Calculated properties

crystal & space group & functional & result \\
\hline
TiVO3 & P21/m & r2SCAN meta-GGA & unit cell volume 102.0 Å³; number of atoms in the cell 10 \\
orthorhombic Eu$_{2}$PdAuIn$_{4}$ & #38 & r2SCAN meta-GGA & cell volume 385.9 Å³; number of atoms in the cell 16 \\
Cu2Ta4O11 & P21 & r2SCAN+U & unit cell volume (Z = 2) 419.6 Å³ \\
Mg2ZrAu4Ge & P4/mmm & OFR2 & unit cell volume (Z = 1) 143.6 Å³ \\
hexagonal WTiC$_{2}$ & #174 & MS-PBEl & cell volume V 135.2 Å³; number of atoms in the cell 12 \\
tetragonal WNi$_{5}$Al$_{4}$ & #123 & r2SCAN meta-GGA & conventional cell volume (Z = 1) 119.6 Å³ \\
rhombohedral Mn$_{5}$Al$_{2}$ & #166 & SevenNet-0 (machine-learned potential) & cell volume (hexagonal axes) 249.3 Å³; number of atoms in the cell 21; volume per atom 11.87 Å³ \\
B4SbAs2P & P-42m & DFT-LDA & volume of the unit cell 109.7 Å³; number of formula units Z 1 \\
rhombohedral CaMgSn$_{2}$O$_{6}$ & #148 & r2SCAN meta-GGA & volume of the conventional unit cell (hexagonal axes, Z = 6) 739.8 Å³ \\
cubic diamond (C) & - & r2SCAN+rVV10 & unit cell volume 45.16 Å³; number of atoms in the cell 8 \\
BaLa2TiO6 & R3 & r2SCAN meta-GGA & unit cell volume (hexagonal axes) 481.8 Å³; number of formula units Z 3; volume per atom 16.06 Å³ \\
SiC & Pmma & DFT (PBE) & volume of the conventional unit cell (4 atoms) 43.01 Å³ \\
B20 PdAl & - & DFT (PBEsol) & volume of the conventional unit cell 114.1 Å³; number of formula units Z 4; volume per atom 14.26 Å³ \\
hexagonal Zn$_{6}$InSn & #187 & DFT (PBEsol) & unit cell volume (Z = 1) 139.2 Å³ \\
V3CS2 & P63/mmc & r2SCAN meta-GGA & unit cell volume (Z = 2) 147.4 Å³ \\
InGa3AlAs5 & Imm2 & DFT (PBE) & unit cell volume (20 atoms) 496.2 Å³ \\